Calculations on NiTiSiO5 in Cc with r2SCAN+U yield a unit cell volume of 358.1 Å³ and a number of formula units Z of 4.